Simulation summary

Cs2LiOCl [P4/mmm] was studied in PET-MAD-S 1.6 (machine-learned potential), where its volume per atom equals 27 Å³ per atom. strontium scandium tantalum sulfide (Sr$_{2}$ScTaS$_{6}$) [P2$_{1}$/c] was studied in r²SCAN, where its volume per atom equals 23 Å³ per atom. C$_{7}$H$_{5}$N$_{5}$O$_{3}$ [Pnma] was studied in r2SCAN+rVV10, where its volume per atom equals 10 Å³ per atom. the V-Mo-Cr compound V$_{5}$Mo$_{2}$Cr$_{2}$ [P-1] was studied in r²SCAN, where its volume per atom equals 13 Å³ per atom.